{"compound": "ZrRuN2", "space_group": "R-3m", "method": "GGA-PBEsol", "unit cell volume (hexagonal axes, Z = 3) [Å³]": 124.0}
{"compound": "cubic strontium disilicide (SrSi₂)", "space_group": "P4₃32, cubic", "method": "GGA-PBEsol", "unit cell volume [Å³]": 272.8, "number of formula units Z": 4}
{"compound": "monoclinic La₃Pd₂Sn₄", "space_group": "C2/m, monoclinic", "method": "PET-OMat-S (machine-learned potential)", "volume of the unit cell [Å³]": 481.5, "number of formula units Z": 2}
{"compound": "orthorhombic Zr₃TiO₈", "space_group": "Amm2, orthorhombic", "method": "DFT-LDA", "volume of the unit cell [Å³]": 252.6, "number of atoms in the cell": 24}